Computed values

triclinic VWCu2 (P-1) by r2SCAN (remark: the magnetic order is undecided) => magnetic moment per atom 0.0 μB/atom
W3CrB4 (Imm2) by SevenNet-0 (machine-learned potential) => lowest zone-centre optic mode frequency (negative when imaginary) 49.05 1/cm